First-principles data

cubic Nd3Ni6Si2 (Im-3m, no. 229) by r2SCAN meta-GGA -> number of interstitial electrons per formula unit 0.11
monoclinic Y3FeSe (P2_1/m, no. 11) by r2SCAN meta-GGA -> number of interstitial electrons per formula unit 0.18
LaMg11In (C2/m) by r2SCAN meta-GGA -> number of interstitial electrons per formula unit 4.42
monoclinic YMg11Zn (C2/m, no. 12) by r2SCAN meta-GGA -> number of interstitial electrons per formula unit 4.58
orthorhombic Sc4AsO2 (Cccm, no. 66) by r2SCAN meta-GGA -> number of interstitial electrons per formula unit 0.23